{"formula": "GaSn₂", "sg": "No. 3", "xc": "DFT-PBEsol", "cell volume [Å³]": 289.9, "number of formula units Z": 4, "volume per atom [Å³]": 24.16}
{"formula": "clinopyroxene MgGeO₃", "sg": "No. 15", "xc": "DFT-r2SCAN", "volume of the conventional unit cell (Z = 8) [Å³]": 434.8}
{"formula": "Cs₂Ba₂BiI₃", "sg": "No. 166", "xc": "DFT-r2SCAN", "conventional cell volume (hexagonal axes, Z = 3) [Å³]": 1257, "volume per atom [Å³]": 52.39}
{"formula": "ScRu₃Ge", "sg": "No. 11", "xc": "DFT-r2SCAN", "cell volume V [Å³]": 303.8, "number of formula units Z": 4, "volume per atom [Å³]": 15.19}